DFT results

Tl2PbS2 (P-3m1) by r2SCAN+rVV10 => Tl 6s partial density of states at the Fermi level per eV per Tl atom 0.002, Tl 6p partial density of states at the Fermi level per eV per Tl atom 0.007, Pb 6s partial density of states at the Fermi level per eV per Pb atom 0.002, Pb 6p partial density of states at the Fermi level per eV per Pb atom 0.005, S 3p partial density of states at the Fermi level per eV per S atom 0.005
Pd2AsO4 (P-1, No. 2) by r2SCAN meta-GGA => Pd 4d partial density of states at the Fermi level per eV per Pd atom 0.50, As 4s partial density of states at the Fermi level per eV per As atom 0.010, As 4p partial density of states at the Fermi level per eV per As atom 0.044, O 2p partial density of states at the Fermi level per eV per O atom 0.21
Rh3SiB (P2_1/m, No. 11) by r2SCAN meta-GGA => Rh 4d partial density of states at the Fermi level per eV per Rh atom 0.71, Si 3p partial density of states at the Fermi level per eV per Si atom 0.19, B 2p partial density of states at the Fermi level per eV per B atom 0.11
AuPt4Ca5 (P4/mmm, No. 123) by r2SCAN meta-GGA => Ca 3d partial density of states at the Fermi level per eV per Ca atom 0.13, Pt 5d partial density of states at the Fermi level per eV per Pt atom 0.077, Au 5d partial density of states at the Fermi level per eV per Au atom 0.029
Al2PdBa2 (R-3m, No. 166) by r2SCAN meta-GGA => Ba 5d partial density of states at the Fermi level per eV per Ba atom 0.88, Pd 4d partial density of states at the Fermi level per eV per Pd atom 0.16, Al 3p partial density of states at the Fermi level per eV per Al atom 0.34
Pd14FeW (P4/mmm, No. 123) by r2SCAN meta-GGA => W 5d partial density of states at the Fermi level per eV per W atom 1.02, Fe 3d partial density of states at the Fermi level per eV per Fe atom 0.65, Pd 4d partial density of states at the Fermi level per eV per Pd atom 0.75
Ni15PdGe4 (P4/mmm) by r2SCAN meta-GGA => Ni 3d partial density of states at the Fermi level per eV per Ni atom 0.87, Pd 4d partial density of states at the Fermi level per eV per Pd atom 0.70, Ge 4s partial density of states at the Fermi level per eV per Ge atom 0.033, Ge 4p partial density of states at the Fermi level per eV per Ge atom 0.13
TlPr3 (Pm-3m, No. 221) by r2SCAN meta-GGA => Pr 5d partial density of states at the Fermi level per eV per Pr atom 1.11, Tl 6s partial density of states at the Fermi level per eV per Tl atom 0.005, Tl 6p partial density of states at the Fermi level per eV per Tl atom 0.47
In4MgSc3 (I4/mmm, No. 139) by r2SCAN meta-GGA => Sc 3d partial density of states at the Fermi level per eV per Sc atom 0.81, In 5s partial density of states at the Fermi level per eV per In atom 0.028, In 5p partial density of states at the Fermi level per eV per In atom 0.22
AlCa (Pbcm, No. 57) by r2SCAN meta-GGA => Ca 3d partial density of states at the Fermi level per eV per Ca atom 0.56, Al 3p partial density of states at the Fermi level per eV per Al atom 0.71
CoTbSi2 (Cmcm, No. 63) by r2SCAN meta-GGA => Tb 5d partial density of states at the Fermi level per eV per Tb atom 0.48, Co 3d partial density of states at the Fermi level per eV per Co atom 0.69, Si 3p partial density of states at the Fermi level per eV per Si atom 0.20
Pt2Pd3Fe (P2_1/m, No. 11) by r2SCAN meta-GGA => Fe 3d partial density of states at the Fermi level per eV per Fe atom 0.63, Pd 4d partial density of states at the Fermi level per eV per Pd atom 0.72, Pt 5d partial density of states at the Fermi level per eV per Pt atom 0.67
Ti2CBi (R-3m, No. 166) by r2SCAN meta-GGA => Ti 3d partial density of states at the Fermi level per eV per Ti atom 1.08, C 2p partial density of states at the Fermi level per eV per C atom 0.044, Bi 6s partial density of states at the Fermi level per eV per Bi atom 0.025, Bi 6p partial density of states at the Fermi level per eV per Bi atom 0.37
Cr3HfGe2 (P6_3/mmc, No. 194) by r2SCAN meta-GGA => Hf 5d partial density of states at the Fermi level per eV per Hf atom 0.35, Cr 3d partial density of states at the Fermi level per eV per Cr atom 0.55, Ge 4s partial density of states at the Fermi level per eV per Ge atom 0.037, Ge 4p partial density of states at the Fermi level per eV per Ge atom 0.12
Mo4Nb2Ge3C3 (C2/c, No. 15) by r2SCAN meta-GGA => Nb 4d partial density of states at the Fermi level per eV per Nb atom 0.64, Mo 4d partial density of states at the Fermi level per eV per Mo atom 1.09, Ge 4s partial density of states at the Fermi level per eV per Ge atom 0.033, Ge 4p partial density of states at the Fermi level per eV per Ge atom 0.25, C 2p partial density of states at the Fermi level per eV per C atom 0.12
HgAgAc (P-6m2, No. 187) by r2SCAN meta-GGA => Ac 6d partial density of states at the Fermi level per eV per Ac atom 0.96, Ac 5f partial density of states at the Fermi level per eV per Ac atom 0.18, Ag 4d partial density of states at the Fermi level per eV per Ag atom 0.030, Hg 5d partial density of states at the Fermi level per eV per Hg atom 0.014
In4Ni2YCa (Amm2, No. 38) by r2SCAN meta-GGA => Ca 3d partial density of states at the Fermi level per eV per Ca atom 0.32, Y 4d partial density of states at the Fermi level per eV per Y atom 0.73, Ni 3d partial density of states at the Fermi level per eV per Ni atom 0.38, In 5s partial density of states at the Fermi level per eV per In atom 0.043, In 5p partial density of states at the Fermi level per eV per In atom 0.36
Mn2Nd (Ama2, No. 40) by r2SCAN meta-GGA => Nd 5d partial density of states at the Fermi level per eV per Nd atom 0.75, Mn 3d partial density of states at the Fermi level per eV per Mn atom 0.36
Ti2AgS4 (C2/m, No. 12) by r2SCAN meta-GGA => Ag 4d partial density of states at the Fermi level per eV per Ag atom 0.073, Ti 3d partial density of states at the Fermi level per eV per Ti atom 1.50, S 3p partial density of states at the Fermi level per eV per S atom 0.13
Hf5P2Te4 (R-3m) by r2SCAN+rVV10 => Hf 5d partial density of states at the Fermi level per eV per Hf atom 0.41, P 3p partial density of states at the Fermi level per eV per P atom 0.041, Te 5s partial density of states at the Fermi level per eV per Te atom 0.006, Te 5p partial density of states at the Fermi level per eV per Te atom 0.092
CdAu2Ce (Fm-3m, No. 225) by r2SCAN meta-GGA => Ce 5d partial density of states at the Fermi level per eV per Ce atom 1.51, Ce 4f partial density of states at the Fermi level per eV per Ce atom 0.63, Au 5d partial density of states at the Fermi level per eV per Au atom 0.099, Cd 4d partial density of states at the Fermi level per eV per Cd atom 0.008
Pt2Th (I4/mmm, No. 139) by r2SCAN meta-GGA => Th 6d partial density of states at the Fermi level per eV per Th atom 0.33, Th 5f partial density of states at the Fermi level per eV per Th atom 0.13, Pt 5d partial density of states at the Fermi level per eV per Pt atom 0.065
MnU3Sb5 (P6_3/mcm, No. 193) by r2SCAN meta-GGA => U 6d partial density of states at the Fermi level per eV per U atom 0.18, U 5f partial density of states at the Fermi level per eV per U atom 0.88, Mn 3d partial density of states at the Fermi level per eV per Mn atom 0.14, Sb 5s partial density of states at the Fermi level per eV per Sb atom 0.016, Sb 5p partial density of states at the Fermi level per eV per Sb atom 0.25
Ga3Zn5Mg2 (Ibam, No. 72) by r2SCAN meta-GGA => Zn 3d partial density of states at the Fermi level per eV per Zn atom 0.008, Ga 4s partial density of states at the Fermi level per eV per Ga atom 0.032, Ga 4p partial density of states at the Fermi level per eV per Ga atom 0.34